* Ga7P4Sb3 in #160: DFT-PBEsol unit cell volume (hexagonal axes) 990.2 Å³, number of atoms in the cell 42